First-principles data

Calculations on Ba1 Pa2 S6 [P3̄1m, trigonal] with r²SCAN+rVV10 yield an electron band mass of 8.10 m_e.
Calculations on fluorite-type PbF₂(111) with a Sn(100) overlayer with r²SCAN+rVV10 (remark: this method failed a lab check: a work of adhesion's change between two substrates) yield an ideal work of separation of 0.41 J/m^2, a min(W_sep, 2γ_metal) of 0.41 J/m^2 and a contact angle θ of 108 deg.
With r2SCAN, we obtain for Ca2 Na1 O6 Pu1 [P2₁/c, monoclinic] a hull distance of 0.0 meV atom⁻¹, a cohesive energy per atom of 5.34 eV atom⁻¹, a ρ of 5.42 g/cm^3 and a formation energy E_f calculated with spin–orbit coupling (SOC) of -2.859 eV atom⁻¹.
Calculations on Al9 Cu3 Na1 [C2/m, monoclinic] with r²SCAN, with a core hole yield a mean EB(Al 2p3/2) with the core hole included of 72.71 eV and a site-to-site spread in Al 2p3/2 binding energy (max − min) of 0.18 eV.
With r2SCAN, we obtain for Al4 Lu2 O15 Sr6 [C2, monoclinic] a hull distance of 0.0 meV atom⁻¹, a cohesive energy per atom of 6.18 eV atom⁻¹ and a ρ of 5.34 g/cm^3.
Calculations on Sr2Au4Ge3Si [P-4m2] with r2SCAN yield a bulk modulus B0 of 82 GPa.
With r2SCAN, we obtain for Fe2 Ga1 Sc6 [Immm, orthorhombic] a T_MFA of 857 K and a Curie-Weiss temperature θCW of 841 K.
Calculations on Cl6 K1 Mo2 O2 [C2/m, monoclinic] with r2SCAN yield a T_MFA of 464 K, a Curie-Weiss temperature θCW of 449 K, a magnon energy bandwidth of 286 meV and a velocity of the slowest spin waves of 1.8 km/s.
Calculations on Ni1 O4 Sc2 [P2₁/c, monoclinic] with r²SCAN+U yield a ρ of 4.57 g/cm^3 and a formation energy with respect to competing phases of 59 meV atom⁻¹.
With r²SCAN+rVV10, we obtain for a-Ta0.63Ti0.37O2.31 (remark: a learned potential made the glass) a harmonic vibrational heat capacity per unit mass at 500 K of 0.430 kJ/(kg K) and a harmonic vibrational heat capacity per unit mass at 600 K of 0.446 kJ/(kg K).
With r²SCAN+SOC, we obtain for Pt1 Si1 Zr1 [Pnma, orthorhombic] (remark: The undoped crystal's own electrons and holes change the coefficient by 10 μV/K or more up to 10²¹ per cm³ at 300 K, up to 10²¹ at 600 K and up to 10²¹ at 900 K, and the second set's often at heavier doping and lower temperature too. Those values, of which some even have their sign reversed, hang on the overlap, and on giving electrons and holes the same relaxation time. HSE06 gives these bands no gap) a c-axis electrical conductivity per relaxation time σ/τ of the undoped material at 300 K of 17 ×10¹⁸ per Ω m s, a c-axis electrical conductivity per relaxation time σ/τ of the undoped material at 600 K of 25 ×10¹⁸ per Ω m s and a c-axis electrical conductivity per relaxation time σ/τ of the undoped material at 900 K of 32 ×10¹⁸ per Ω m s.
With r2SCAN, we obtain for Au3 Ca2 Ge4 Pt1 [P4̄m2, tetragonal] a minimum Au–Ge interatomic distance of 2.49 Å, a minimum Pt–Ge interatomic distance of 2.56 Å and a minimum Ca–Ge interatomic distance of 3.33 Å.